AuPd7Te2 (I4/mmm)
functional: r2SCAN
Drude plasma energy ħΩ_p: 4.38 eV
rms electron group velocity at E_F: 4.68 ×10⁵ m/s
ρ_0λ product: 14.0 ×10⁻¹⁶ Ω m²
smallest principal plasma frequency: 3.86 eV
largest principal value of ω_p: 5.27 eV
ρ × λ (best axis): 10.9 ×10⁻¹⁶ Ω m²

Zn3Ru2Ca (P6/mmm)
functional: r2SCAN
Drude plasma energy ħΩ_p: 4.31 eV
rms electron group velocity at E_F: 5.91 ×10⁵ m/s
ρ_0λ product: 16.8 ×10⁻¹⁶ Ω m²
smallest principal plasma frequency: 2.59 eV
largest principal value of ω_p: 6.50 eV
ρ × λ (best axis): 8.03 ×10⁻¹⁶ Ω m²

Pd4RhBa2Sb3 (P-4m2)
functional: r2SCAN
Drude plasma energy ħΩ_p: 3.48 eV
rms electron group velocity at E_F: 3.87 ×10⁵ m/s
ρ_0λ product: 17.4 ×10⁻¹⁶ Ω m²
smallest principal plasma frequency: 2.35 eV
largest principal value of ω_p: 3.93 eV
ρ × λ (best axis): 14.0 ×10⁻¹⁶ Ω m²

In2BaGe2 (I4/mmm)
functional: r2SCAN
Drude plasma energy ħΩ_p: 6.00 eV
rms electron group velocity at E_F: 11.1 ×10⁵ m/s
ρ_0λ product: 16.2 ×10⁻¹⁶ Ω m²
smallest principal plasma frequency: 2.15 eV
largest principal value of ω_p: 7.19 eV
ρ × λ (best axis): 11.6 ×10⁻¹⁶ Ω m²

Cr2CoIr (I4/mmm)
functional: r2SCAN
Drude plasma energy ħΩ_p: 3.79 eV
rms electron group velocity at E_F: 2.68 ×10⁵ m/s
ρ_0λ product: 10.1 ×10⁻¹⁶ Ω m²
smallest principal plasma frequency: 2.53 eV
largest principal value of ω_p: 4.29 eV
ρ × λ (best axis): 8.00 ×10⁻¹⁶ Ω m²

VMnB (P-62m)
functional: r2SCAN
Drude plasma energy ħΩ_p: 2.28 eV
rms electron group velocity at E_F: 2.65 ×10⁵ m/s
ρ_0λ product: 26.0 ×10⁻¹⁶ Ω m²
smallest principal plasma frequency: 1.98 eV
largest principal value of ω_p: 2.78 eV
ρ × λ (best axis): 16.1 ×10⁻¹⁶ Ω m²

Th2YCs3S6 (C2/m)
functional: r2SCAN+rVV10
Drude plasma energy ħΩ_p: 2.49 eV
rms electron group velocity at E_F: 3.70 ×10⁵ m/s
ρ_0λ product: 30.5 ×10⁻¹⁶ Ω m²
smallest principal plasma frequency: 1.60 eV
largest principal value of ω_p: 2.84 eV
ρ × λ (best axis): 23.8 ×10⁻¹⁶ Ω m²

A15 AlNb3
functional: r2SCAN
Drude plasma energy ħΩ_p: 4.39 eV
rms electron group velocity at E_F: 2.75 ×10⁵ m/s
ρ_0λ product: 7.63 ×10⁻¹⁶ Ω m²

Sc3Te4 (C2/m)
functional: r2SCAN+rVV10
Drude plasma energy ħΩ_p: 1.42 eV
rms electron group velocity at E_F: 2.71 ×10⁵ m/s
ρ_0λ product: 70.6 ×10⁻¹⁶ Ω m²
smallest principal plasma frequency: 0.69 eV
largest principal value of ω_p: 2.19 eV
ρ × λ (best axis): 33.8 ×10⁻¹⁶ Ω m²

Y8Sb3AsTe4 (R-3m)
functional: r2SCAN+rVV10
Drude plasma energy ħΩ_p: 3.85 eV
rms electron group velocity at E_F: 6.33 ×10⁵ m/s
ρ_0λ product: 22.1 ×10⁻¹⁶ Ω m²
smallest principal plasma frequency: 3.55 eV
largest principal value of ω_p: 3.99 eV
ρ × λ (best axis): 20.6 ×10⁻¹⁶ Ω m²

ZnNi2Sc8 (C2/m)
functional: r2SCAN
Drude plasma energy ħΩ_p: 1.98 eV
rms electron group velocity at E_F: 1.98 ×10⁵ m/s
ρ_0λ product: 27.0 ×10⁻¹⁶ Ω m²
smallest principal plasma frequency: 1.07 eV
largest principal value of ω_p: 2.69 eV
ρ × λ (best axis): 14.6 ×10⁻¹⁶ Ω m²

SnAl3In2Sr5 (P-6m2)
functional: r2SCAN
Drude plasma energy ħΩ_p: 2.37 eV
rms electron group velocity at E_F: 4.01 ×10⁵ m/s
ρ_0λ product: 37.3 ×10⁻¹⁶ Ω m²
smallest principal plasma frequency: 2.31 eV
largest principal value of ω_p: 2.40 eV
ρ × λ (best axis): 34.5 ×10⁻¹⁶ Ω m²

MgZrNiIr (F-43m)
functional: r2SCAN
Drude plasma energy ħΩ_p: 5.35 eV
rms electron group velocity at E_F: 5.44 ×10⁵ m/s
ρ_0λ product: 9.66 ×10⁻¹⁶ Ω m²

Bi2Y4AsS (P2/m)
functional: r2SCAN+rVV10
Drude plasma energy ħΩ_p: 3.42 eV
rms electron group velocity at E_F: 6.68 ×10⁵ m/s
ρ_0λ product: 28.3 ×10⁻¹⁶ Ω m²
smallest principal plasma frequency: 3.18 eV
largest principal value of ω_p: 3.57 eV
ρ × λ (best axis): 26.4 ×10⁻¹⁶ Ω m²

CuFe (Cmme)
functional: r2SCAN
Drude plasma energy ħΩ_p: 4.85 eV
rms electron group velocity at E_F: 4.75 ×10⁵ m/s
ρ_0λ product: 10.8 ×10⁻¹⁶ Ω m²
smallest principal plasma frequency: 2.86 eV
largest principal value of ω_p: 5.82 eV
ρ × λ (best axis): 7.55 ×10⁻¹⁶ Ω m²

ScRu3C (Pm-3m)
functional: r2SCAN
Drude plasma energy ħΩ_p: 4.42 eV
rms electron group velocity at E_F: 4.81 ×10⁵ m/s
ρ_0λ product: 13.1 ×10⁻¹⁶ Ω m²

CaLa4Te5 (I4/mmm)
functional: r2SCAN+rVV10
Drude plasma energy ħΩ_p: 3.91 eV
rms electron group velocity at E_F: 5.80 ×10⁵ m/s
ρ_0λ product: 19.5 ×10⁻¹⁶ Ω m²
smallest principal plasma frequency: 2.79 eV
largest principal value of ω_p: 4.37 eV
ρ × λ (best axis): 16.0 ×10⁻¹⁶ Ω m²

ZnPtSbO6 (P-31c)
functional: r2SCAN
Drude plasma energy ħΩ_p: 1.47 eV
rms electron group velocity at E_F: 1.70 ×10⁵ m/s
ρ_0λ product: 41.0 ×10⁻¹⁶ Ω m²
smallest principal plasma frequency: 1.35 eV
largest principal value of ω_p: 1.69 eV
ρ × λ (best axis): 32.2 ×10⁻¹⁶ Ω m²

BiPd8Te2 (Cm)
functional: r2SCAN
Drude plasma energy ħΩ_p: 3.42 eV
rms electron group velocity at E_F: 4.11 ×10⁵ m/s
ρ_0λ product: 18.4 ×10⁻¹⁶ Ω m²
smallest principal plasma frequency: 2.92 eV
largest principal value of ω_p: 3.89 eV
ρ × λ (best axis): 14.4 ×10⁻¹⁶ Ω m²

NiZnTe (R3m)
functional: r2SCAN+rVV10
Drude plasma energy ħΩ_p: 3.75 eV
rms electron group velocity at E_F: 4.33 ×10⁵ m/s
ρ_0λ product: 15.9 ×10⁻¹⁶ Ω m²
smallest principal plasma frequency: 1.42 eV
largest principal value of ω_p: 4.48 eV
ρ × λ (best axis): 11.3 ×10⁻¹⁶ Ω m²

RhNi8Te8 (Fm-3m)
functional: r2SCAN
Drude plasma energy ħΩ_p: 2.91 eV
rms electron group velocity at E_F: 2.85 ×10⁵ m/s
ρ_0λ product: 18.7 ×10⁻¹⁶ Ω m²

Sc3Co8In (P3m1)
functional: r2SCAN
Drude plasma energy ħΩ_p: 3.21 eV
rms electron group velocity at E_F: 2.45 ×10⁵ m/s
ρ_0λ product: 13.5 ×10⁻¹⁶ Ω m²
smallest principal plasma frequency: 3.04 eV
largest principal value of ω_p: 3.29 eV
ρ × λ (best axis): 12.4 ×10⁻¹⁶ Ω m²

V2Pd9Sn (P4/mmm)
functional: r2SCAN
Drude plasma energy ħΩ_p: 2.78 eV
rms electron group velocity at E_F: 3.59 ×10⁵ m/s
ρ_0λ product: 24.3 ×10⁻¹⁶ Ω m²
smallest principal plasma frequency: 1.22 eV
largest principal value of ω_p: 3.30 eV
ρ × λ (best axis): 17.5 ×10⁻¹⁶ Ω m²

PtIn3Ga3Ge2 (P-62m)
functional: r2SCAN
Drude plasma energy ħΩ_p: 5.83 eV
rms electron group velocity at E_F: 8.26 ×10⁵ m/s
ρ_0λ product: 12.8 ×10⁻¹⁶ Ω m²
smallest principal plasma frequency: 5.45 eV
largest principal value of ω_p: 6.53 eV
ρ × λ (best axis): 11.0 ×10⁻¹⁶ Ω m²